Calculated properties

## tetragonal Ir₅ScP in P4/mmm
r2SCAN meta-GGA results
electrons per atom (filled shells, Sc 3d): 2.0
band centre from the Fermi level (filled shells, Sc 3d): -2.51 eV
electrons per atom (filled shells, Ir 5d): 7.9
band centre from the Fermi level (filled shells, Ir 5d): -2.94 eV
electrons per atom (filled shells, P 3p): 3.5
band centre from the Fermi level (filled shells, P 3p): -6.14 eV

## hexagonal In₃Au₂ in P6₃/mmc
r2SCAN meta-GGA results
electrons per atom (filled shells, Au 5d): 9.6
band centre from the Fermi level (filled shells, Au 5d): -5.10 eV
electrons per atom (filled shells, In 5s): 1.3
band centre from the Fermi level (filled shells, In 5s): -5.33 eV
electrons per atom (filled shells, In 5p): 2.0
band centre from the Fermi level (filled shells, In 5p): -3.49 eV

## monoclinic RhCo₃Sb₄ in P2/m
r2SCAN meta-GGA results
electrons per atom (filled shells, Sb 5p): 3.4
band centre from the Fermi level (filled shells, Sb 5p): -3.94 eV

## trigonal PbCa₂Cl₆ in P-31m
r2SCAN+rVV10 results
electrons per atom (filled shells, Pb 6s): 2.0
band centre from the valence band top (filled shells, Pb 6s): -5.78 eV
electrons per atom (filled shells, Pb 6p): 1.2
electrons per atom (filled shells, Cl 3p): 5.7
band centre from the valence band top (filled shells, Cl 3p): -1.69 eV

## tetragonal AgSc₂YN in P4/mmm
r2SCAN meta-GGA results
electrons per atom (filled shells, Y 4d): 2.1
band centre from the Fermi level (filled shells, Y 4d): -2.03 eV
electrons per atom (filled shells, Sc 3d): 1.7
band centre from the Fermi level (filled shells, Sc 3d): -1.89 eV
electrons per atom (filled shells, Ag 4d): 9.7
band centre from the Fermi level (filled shells, Ag 4d): -4.83 eV

## tetragonal Ni₂HfB₂ in I4/mmm
r2SCAN meta-GGA results
electrons per atom (filled shells, Hf 5d): 3.0
band centre from the Fermi level (filled shells, Hf 5d): -3.61 eV
electrons per atom (filled shells, Ni 3d): 8.7
band centre from the Fermi level (filled shells, Ni 3d): -2.76 eV
electrons per atom (filled shells, B 2p): 2.7
band centre from the Fermi level (filled shells, B 2p): -4.17 eV

## hexagonal GaIrTa in P-62m
r2SCAN meta-GGA results
electrons per atom (filled shells, Ta 5d): 3.9
band centre from the Fermi level (filled shells, Ta 5d): -3.17 eV
electrons per atom (filled shells, Ir 5d): 7.9
band centre from the Fermi level (filled shells, Ir 5d): -3.85 eV
electrons per atom (filled shells, Ga 4s): 1.1
band centre from the Fermi level (filled shells, Ga 4s): -7.99 eV

## monoclinic Ga₂Ag₃Sr in C2/m
r2SCAN meta-GGA results
electrons per atom (filled shells, Ag 4d): 9.8
band centre from the Fermi level (filled shells, Ag 4d): -5.06 eV
electrons per atom (filled shells, Ga 4s): 1.5
band centre from the Fermi level (filled shells, Ga 4s): -6.39 eV
electrons per atom (filled shells, Ga 4p): 2.7
band centre from the Fermi level (filled shells, Ga 4p): -2.38 eV

## orthorhombic NaAgC₅O₅·2H₂O in Pbcm
r2SCAN+rVV10 results
electrons per atom (filled shells, O 2p): 4.8
band centre from the valence band top (filled shells, O 2p): -4.27 eV

## BaPbHgO2I2 in Cm
r2SCAN+rVV10 results
electrons per atom (filled shells, Hg 5d): 9.7
band centre from the valence band top (filled shells, Hg 5d): -5.94 eV
electrons per atom (filled shells, O 2p): 5.1
band centre from the valence band top (filled shells, O 2p): -2.26 eV
electrons per atom (filled shells, I 5p): 5.6
band centre from the valence band top (filled shells, I 5p): -1.30 eV

## Ba2NdCu2NbO8 in P4/mmm
r2SCAN+U results
electrons per atom (filled shells, Ba 5p): 5.9
band centre from the valence band top (filled shells, Ba 5p): -11.05 eV
electrons per atom (filled shells, Nd 5d): 1.3
band centre from the valence band top (filled shells, Nd 5d): -2.82 eV
electrons per atom (filled shells, Cu 3d): 9.2
band centre from the valence band top (filled shells, Cu 3d): -3.55 eV

## La3Ir2Ga3 in C2/m
r2SCAN meta-GGA results
electrons per atom (filled shells, Ga 4s): 1.2
band centre from the Fermi level (filled shells, Ga 4s): -6.26 eV
electrons per atom (filled shells, Ga 4p): 2.1
band centre from the Fermi level (filled shells, Ga 4p): -2.10 eV

## monoclinic Zn₃Cr₄Ti₂C₃ in C2/c
r2SCAN meta-GGA results
electrons per atom (filled shells, C 2p): 3.3
band centre from the Fermi level (filled shells, C 2p): -4.36 eV

## monoclinic AmSr₂SbO₆ in P2₁/c
r2SCAN meta-GGA results
electrons per atom (filled shells, Am 6d): 1.3
band centre from the valence band top (filled shells, Am 6d): -4.65 eV
electrons per atom (filled shells, Am 5f): 6.3
band centre from the valence band top (filled shells, Am 5f): -0.84 eV
electrons per atom (filled shells, Sb 5s): 0.7
band centre from the valence band top (filled shells, Sb 5s): -9.49 eV

## triclinic SnFeMn₂O₆ in P1
r2SCAN+U results
electrons per atom (filled shells, Sn 5p): 0.9
band centre from the valence band top (filled shells, Sn 5p): -5.70 eV
electrons per atom (filled shells, O 2p): 5.1
band centre from the valence band top (filled shells, O 2p): -4.22 eV

## rhombohedral HgPbF₆ in R-3
r2SCAN meta-GGA results
electrons per atom (filled shells, F 2p): 5.6
band centre from the valence band top (filled shells, F 2p): -2.06 eV